First-principles data

Task: estimate the r²SCAN+rVV10 result for Rb₃Ce₂NpS₆ (C2/m).
Answer: unit cell volume 703.4 Å³ and number of atoms in the cell 24

Task: estimate the r²SCAN result for Li2CuCl3 (Imm2).
Answer: cell volume V (Z = 2) 239.3 Å³ and volume per atom 19.94 Å³

Task: estimate the PET-OMat-S (machine-learned potential) result for ScInS₂Te (Imm2).
Answer: volume of the conventional unit cell (Z = 4) 672.1 Å³

Q: What does HSE give for zircon-type LuCrO₄?
A: The conventional cell volume (Z = 4) is 304.1 Å³.

Task: estimate the GGA-PBEsol result for chalcopyrite MgSiN₂.
Answer: unit cell volume (Z = 4) 169.7 Å³ and volume per atom 10.61 Å³

Task: estimate the GGA-PBEsol result for Zr₂NbCN₂ (Pm).
Answer: volume of the conventional unit cell 75.14 Å³ and number of atoms in the cell 6

Q: What does MACE-MPA-0 (machine-learned potential) give for YIn2Ga2Sb5 (Immm)?
A: The volume of the conventional unit cell is 548.3 Å³, the number of atoms in the cell is 20 and the volume per atom is 27.41 Å³.

Task: estimate the MACE-MPA-0 (machine-learned potential) result for Ta₂Si₃C₄Ge (I-4m2).
Answer: unit-cell volume 268.7 Å³ and number of formula units Z 2

Task: estimate the HISS result for L21 MnCo₂Ge (remark: doubtful).
Answer: unit cell volume 218.9 Å³ and number of atoms in the cell 16

Task: estimate the r²SCAN result for rhombohedral β-CuSCN.
Answer: unit cell volume (hexagonal axes) 203.5 Å³, number of formula units Z 3 and volume per atom 16.96 Å³

Task: estimate the LDA result for HfZrO4 (I-4m2).
Answer: unit cell volume (12 atoms) 164.6 Å³ and volume per atom 13.72 Å³

Task: estimate the r²SCAN+rVV10 result for CdSn₃O₄ (P4mm).
Answer: volume of the conventional unit cell 268.2 Å³ and number of formula units Z 2